compound; space group; method; result
HfRuPtCu; Pmmm; DFT-r2SCAN; "main component Vzz of the EFG tensor at Ru -7.11 ×10²¹ V/m²; η of the EFG at Ru 0.60"
YRuAl; Pbcm; DFT-r2SCAN; "main component Vzz of the EFG tensor at Al -2.81 ×10²¹ V/m²; η of the EFG at Al 0.43; absolute value of the nuclear quadrupole coupling constant of aluminum 9.97 MHz; position of the highest-frequency peak in the aluminum NQR spectrum 2.89 MHz"
ErSi; Pnma; DFT-r2SCAN; "main component Vzz of the EFG tensor at Si -2.75 ×10²¹ V/m²; η of the EFG at Si 0.53"
AgPtAuO4; Imma; DFT-r2SCAN; "main component Vzz of the EFG tensor at Ag 8.19 ×10²¹ V/m²; η of the EFG at Ag 0.22"
C12H13Cl3O; P21; r²SCAN+rVV10; "main component Vzz of the EFG tensor at O -17.8 ×10²¹ V/m²; η of the EFG at O 0.30; absolute value of the nuclear quadrupole coupling constant of oxygen 11.0 MHz; position of the highest-frequency peak in the oxygen NQR spectrum 3.25 MHz"
Cu2(SO4)3; C2/c; DFT-r2SCAN; "main component Vzz of the EFG tensor at Cu -20.2 ×10²¹ V/m²; η of the EFG at Cu 0.05; absolute value of the nuclear quadrupole coupling constant of copper 107 MHz; position of the highest-frequency peak in the copper NQR spectrum 53.7 MHz"
Fr3AlF6; Fm-3m; DFT-r2SCAN; "main component Vzz of the EFG tensor at Al 0.00 ×10²¹ V/m²; main component Vzz of the EFG tensor at F 5.33 ×10²¹ V/m²; η of the EFG at F 0.00"
MnFeGa12; Pm; DFT-r2SCAN; "main component Vzz of the EFG tensor at Mn 2.05 ×10²¹ V/m²; η of the EFG at Mn 0.23; absolute value of the nuclear quadrupole coupling constant of manganese 16.3 MHz; position of the highest-frequency peak in the manganese NQR spectrum 4.85 MHz; main component Vzz of the EFG tensor at Fe 2.86 ×10²¹ V/m²; η of the EFG at Fe 0.89"
SrZnCo2F8; P2/m; r²SCAN+U; "main component Vzz of the EFG tensor at Sr 7.16 ×10²¹ V/m²; η of the EFG at Sr 0.38; absolute value of the nuclear quadrupole coupling constant of strontium 52.8 MHz; position of the highest-frequency peak in the strontium NQR spectrum 8.70 MHz; main component Vzz of the EFG tensor at Zn 2.70 ×10²¹ V/m²; η of the EFG at Zn 0.49"
Y5AuSn3; P63/mcm; DFT-r2SCAN; "main component Vzz of the EFG tensor at Sn 11.1 ×10²¹ V/m²; η of the EFG at Sn 0.11"
Rb4CoBr6; Cc; r²SCAN+U+rVV10; "main component Vzz of the EFG tensor at Co 2.66 ×10²¹ V/m²; η of the EFG at Co 0.90; absolute value of the nuclear quadrupole coupling constant of cobalt 27.0 MHz; position of the highest-frequency peak in the cobalt NQR spectrum 5.28 MHz"
C6H4O2NBr; P-1; r²SCAN+rVV10; "main component Vzz of the EFG tensor at N -2.50 ×10²¹ V/m²; η of the EFG at N 0.06; absolute value of the nuclear quadrupole coupling constant of nitrogen 1.24 MHz; position of the highest-frequency peak in the nitrogen NQR spectrum 0.947 MHz; main component Vzz of the EFG tensor at Br 74.9 ×10²¹ V/m²; η of the EFG at Br 0.15"